Formula; Symmetry; Case; Functional; Remark; Result; experiment
Ag1 I1 In31 P31; R3m; -; r²SCAN+rVV10; -; "density 4.79 g/cm³; energy above competing phases 23 meV/atom; cohesive energy 3.40 eV/atom"; -
Co1 Nb2 S6; P-3m1; -; r²SCAN+rVV10; -; "density 4.50 g/cm³; energy above competing phases 73 meV/atom; cohesive energy 5.03 eV/atom; states at Fermi level 0.62 per eV per atom"; -
Nb1 O4 Ti1; Cmmm; -; r²SCAN; -; "density 5.100 g/cm³; mean distance to the nearest neighbour 1.986 Å; mean distance from Ti to its 6 nearest neighbours 1.980 Å"; -
Ba2 In1 Pd4 Sb3; P-4m2; -; r²SCAN; -; density 8.03 g/cm³; -
amorphous (GeO2)0.55(SiO2)0.45; -; -; r²SCAN+rVV10; "a learned potential made the glass; the cells have voids"; density 2.96 g/cm³; -
amorphous Ti45Ta23B32; -; -; r²SCAN; a learned potential made the glass; density 8.06 g/cm³; -
Pt3 Sc1 Zn2; P-3m1; -; r²SCAN; elastically unstable; density 13.8 g/cm³; -
GaAlSb2; P-4m2; -; r²SCAN; -; "density 4.84 g/cm³; energy above competing phases 3 meV/atom; cohesive energy 3.13 eV/atom"; -
O5 Sr2 W1; C2; -; r²SCAN; -; "density 5.232 g/cm³; mean distance to the nearest neighbour 2.008 Å; lattice constant a 10.83 Å; lattice constant b 4.592 Å; lattice constant c 6.684 Å; β of the conventional cell 123.0 °"; -
amorphous Ni82Co12P6; -; -; r²SCAN; "a learned potential made the glass; some cells are partly ordered"; density 8.75 g/cm³; -
Co2 Mg1 Zr2; P4/mbm; -; r²SCAN; -; density 6.28 g/cm³; -
Fe5Pb; P4/mmm; spins alternating (110) planes; GGA-PBEsol; -; "density 10.24 g/cm³; mean distance to the nearest neighbour 2.469 Å"; -
Mg1 Nb2 O12 Ta2 Zn1; Cm; -; r²SCAN; -; "density 6.68 g/cm³; energy above competing phases 21 meV/atom; cohesive energy 6.54 eV/atom"; -
Au2 Ga1 Sc1; Cmcm; -; r²SCAN; -; "density 11.59 g/cm³; energy above competing phases 31 meV/atom; cohesive energy 4.09 eV/atom; states at Fermi level 0.46 per eV per atom"; -
amorphous Si15As5Te50S30; -; -; r²SCAN+rVV10; "a learned potential made the glass; the alloy has partly unmixed"; density 4.14 g/cm³; -
Si1 Y4 Zr1; Pbcm; -; r²SCAN; -; "density 4.66 g/cm³; energy above competing phases 41 meV/atom; cohesive energy 4.81 eV/atom; states at Fermi level 0.78 per eV per atom"; -
B4 Cu1 Li6 O10; P-1; -; r²SCAN+U; -; "density 2.58 g/cm³; energy above competing phases 6 meV/atom"; -
Ag1 Fe2 La1 O6; R32; -; r²SCAN; -; "density 6.86 g/cm³; energy above competing phases 49 meV/atom; cohesive energy 5.13 eV/atom; states at Fermi level 0.17 per eV per atom"; -
Ba1 Br3 H3 O3 Sr2; R3; -; r²SCAN; -; "density 4.080 g/cm³; mean distance to the nearest neighbour 1.793 Å; lattice constant a 7.376 Å; lattice constant c 15.63 Å; mean distance from Sr to its 3 nearest neighbours 2.476 Å; mean distance from Ba to its 3 nearest neighbours 2.652 Å"; -
antifluorite Li2S; Fm-3m; -; r²SCAN+rVV10; -; "density 1.67 g/cm³; energy above competing phases -793 meV/atom; cohesive energy 3.62 eV/atom"; density 1.63 g/cm³ (fluorite, X-ray), cohesive energy 247.9 kcal/mol
amorphous Si0.54B0.21Al0.16Y0.09O0.76N0.674; -; -; r²SCAN+rVV10; a learned potential made the glass; "density 2.932 g/cm³; Young's modulus 125.071 GPa; mean coordination of the cations 3.996; mean bond length 1.768 Å; formation energy -2.047 eV/atom"; -
amorphous (HfO2)0.545(ZrO2)0.408(La2O3)0.047; -; -; r²SCAN+rVV10; a learned potential made the glass; density 7.60 g/cm³; -
Cu1 La1 O1 Te1; P4/nmm; -; r²SCAN; -; "density 7.02 g/cm³; energy above competing phases 9 meV/atom; cohesive energy 5.32 eV/atom"; -
PbTi3O7; P21/m; -; r²SCAN; -; "density 5.74 g/cm³; energy above competing phases -8 meV/atom; cohesive energy 6.32 eV/atom"; density 5790 kg/m³ (monoclinic)